First-principles data

## C13H15AlN2 (P-1, #2)
r2SCAN+rVV10 results
24 component of the elastic stiffness tensor in Voigt notation: -2.6 GPa
25 component of the elastic stiffness tensor in Voigt notation: 1.1 GPa
26 component of the elastic stiffness tensor in Voigt notation: 0.7 GPa
34 component of the elastic stiffness tensor in Voigt notation: 4.6 GPa
35 component of the elastic stiffness tensor in Voigt notation: -1.2 GPa
36 component of the elastic stiffness tensor in Voigt notation: 2.6 GPa

## MgPt12B4 (Im-3, #204)
r2SCAN meta-GGA results
plasma frequency ωp: 2.76 eV
vF,rms: 3.13 ×10⁵ m/s
ρ·λ: 23.3 ×10⁻¹⁶ Ω m²

## Ca3Ag3Al (C2/m, #12)
r2SCAN meta-GGA results
minimum silver–aluminum bond distance d_min: 2.59 angstrom
smallest silver–silver separation d_min: 2.78 angstrom
minimum calcium–silver bond distance d_min: 3.13 angstrom

## LaPd6Pt6 (Immm, #71)
r2SCAN meta-GGA results
real part of the dielectric function at 633 nm: -9.4
imaginary permittivity ε″ at 633 nm: 20

## YGa2 on GaAs(110)
r2SCAN meta-GGA results
interfacial energy: 0.51 J/m^2

## FePdBr7 (Pc)
r2SCAN+U+rVV10 results
iron 3d occupation number per atom: 6.0
iron 3d band centre (filled states only, valence band top at zero): -6.14 eV
palladium 4d occupation number per atom: 8.6
palladium 4d band centre (filled states only, valence band top at zero): -3.56 eV
bromine 4p occupation number per atom: 5.3
bromine 4p band centre (filled states only, valence band top at zero): -2.02 eV

## Sc4Sb3P (Cmmm)
r2SCAN meta-GGA results
bare Drude plasma energy: 2.49 eV
minimum Drude plasma frequency over polarization directions: 2.33 eV
lowest plasmon energy: 15.98 eV
absorptance averaged over the solar spectrum in the opaque limit: 56 %
visible light transmittance of a 10 nm film: 34 %
width of the energy range where the principal components of Re ε differ in sign: 0.00 eV

## InTaF6 (R-3m, #166)
r2SCAN meta-GGA results
minimum tantalum–fluorine bond distance d_min: 1.91 angstrom
minimum indium–fluorine bond distance d_min: 2.91 angstrom

## KUH2Cl8 (P-1, #2)
r2SCAN+rVV10 results
spontaneous magnetization: 0.035 T

## MgCo2S4 (magnesium cobalt sulfide) (Fd-3m, #227), temperature: 600 K
r2SCAN meta-GGA results
phononic part of the thermal conductivity: 9.6 W/mK
lattice thermal conductivity without isotope scattering: 9.7 W/mK
lattice thermal conductivity at a grain size of 100 nm: 6.0 W/mK
phonon thermal diffusivity: 4.0 mm²/s
volumetric heat capacity at constant volume: 2.40 MJ/(m³ K)
anharmonic phonon linewidth as a percentage of phonon frequency (weighted by heat capacity): 1.0

## MgPd2Sn (P4/mmm, #123)
r2SCAN meta-GGA results
Fermi-level density of states g(EF) in the presence of SOC: 0.32 per eV per atom

## VSi (P213)
DFT-LDA results
volume per atom: 13 Å^3/atom

## NaTaVO5 (C2/c)
r2SCAN+U shifted to the HSE06 gap results
calculated absorption edge offset above Eg: 0.14 eV
direct optical absorption onset E_onset at 10 μm⁻¹: 2.52 eV
optical absorption coefficient for vertical transitions at a wavelength of 589 nm: 0.00 per μm
ideal solar conversion efficiency of a 0.5 micron thick PV cell without phonon-assisted absorption: 12.0 %

## TiRhAg2 (I4/mmm), at 3 GPa
r2SCAN meta-GGA results
DOS near EF (about ±0.2 eV): 0.411 states/eV per atom
average Fermi velocity: 4.108 10⁵ m/s

## ZrNiAl2 (Pnma)
r2SCAN meta-GGA results
intensity reflection coefficient at 450 nm: 42 %
intensity reflection coefficient at 550 nm: 52 %
intensity reflection coefficient at 633 nm: 55 %
intensity reflection coefficient at 650 nm: 56 %

## SrRh2O4 (Pnma, #62)
HSE06 hybrid DFT results
calculated minimum direct band gap: 2.48 eV
calculated energy gap including spin-orbit interaction: 2.49 eV

## KPdO6Br (P312, #149)
SevenNet-0+D3(BJ) (machine-learned potential) results
enthalpy of formation: -0.3 eV/atom

## perovskite calcium tin oxide, (1 4 0) facet
r2SCAN meta-GGA results
surface energy per unit area: 1.5 J/m^2

## Ca4NPTe (Cmcm, #63)
GGA-PBEsol results
wavenumber of the lowest-lying optical phonon at the Brillouin zone centre (negative if imaginary): -28.67 cm^-1

## Ca2InGe (Amm2)
r2SCAN meta-GGA results
volume per atom: 28 Å^3/atom

## ErCo4B4 (P42/nmc)
r2SCAN meta-GGA results
remark: metallic, and in good metals electrons carry most of the heat
B/G: 2.03
longitudinal wave velocity: 6.77 km s⁻¹
shear wave velocity: 3.69 km s⁻¹
Debye-averaged speed of sound: 4.11 km s⁻¹
Debye temp.: 579 K
minimum lattice thermal conductivity: 1.8 W/mK

## CaSnN2 (R-3m)
r2SCAN meta-GGA results
modulus of rigidity: 103 GPa
Young's modulus E: 254 GPa

## LaNiIn3 (Pnma, #62)
r2SCAN meta-GGA results
plasma frequency ωp: 3.25 eV
vF,rms: 4.62 ×10⁵ m/s
ρ·λ: 22.5 ×10⁻¹⁶ Ω m²
lowest Drude plasma frequency: 2.02 eV
largest principal value of ωp: 4.54 eV
ρλ along the most favorable axis: 11.6 ×10⁻¹⁶ Ω m²

## FeAs2O6 (C2/m, #12)
r2SCAN+U results
largest spin magnetic moment in an atom-centered sphere: 3.55 μB

## Ca3YPt4Cd2 (C2)
PET-OMAD-S (machine-learned potential) results
polycrystalline shear modulus in the Voigt-Reuss-Hill approximation: 31.47 GPa
VRH Young's modulus: 84.18 GPa
ω_max(Γ) of the simulation cell: 224.2 cm^-1
alloy formation enthalpy from the Immm parent compounds Ca2Pt2Cd and Y2Pt2Cd: -3.507 meV atom⁻¹
Poisson's ratio (Voigt–Reuss–Hill average): 0.337
longitudinal wave velocity of the polycrystalline aggregate: 3.701 km s⁻¹

## Mg2In2SeS4 (P-3m1)
HSE06+D3 results
calculated minimum direct band gap: 1.50 eV
calculated energy gap including spin-orbit interaction: 1.37 eV
density: 4.06 g/cm3
E_compound − E_competing phases: 55 meV atom⁻¹

## Mn2Fe3Si (P4mm, #99)
r2SCAN meta-GGA results
volume per atom: 12 Å^3/atom

## VRu3C (Pm-3m, #221), (2 1 0) facet
r2SCAN meta-GGA results
surface energy per unit area: 2.1 J/m^2

## ZnWO4 (zinc tungstate) (P2/c, #13), O vacancy, at (x, y, z) = (0.28, 0.39, 0.06), Wyckoff 4g
DD-RSH-CAM results
remark: further charges may be stable
trap level Et − Ev (2+/+): 3.82 eV
trap depth Ec − Et (2+/+): 1.66 eV
trap level Et − Ev (+/0): 4.28 eV
trap depth Ec − Et (+/0): 1.20 eV
trap level Et − Ev (0/2−): 4.86 eV
trap depth Ec − Et (0/2−): 0.63 eV

## ordered SrSe0.8Te0.2 (Immm, #71)
GGA-PBEsol results
calculated minimum vertical band gap: 2.006 eV

## Fe3Co7 (P4/mmm, #123), elements: metals
r2SCAN meta-GGA results
energy cost of the most favourable interchange of two atoms of different species: -0.05 eV

## Ag2CdSiTeSe3 (Cm, #8)
r2SCAN and r2SCAN+rVV10 results
remark: signs depend on the cell's orientation
r13 (ionic): -0.91 pm/V
r51 (ionic): -0.72 pm/V
r11 (ionic): -0.35 pm/V
r23 (ionic): 1.28 pm/V
r42 (ionic): 0.96 pm/V
r53 (ionic): 0.20 pm/V